Computed values

Sc<sub>2</sub>WN<sub>4</sub> (Cm) | r2SCAN meta-GGA | magnetic moment per atom 0.0 μB per atom
Li<sub>5</sub>Ni<sub>3</sub>Co<sub>2</sub>O<sub>10</sub> (P-1) | r2SCAN+U | magnetic moment per atom 0.0 μB per atom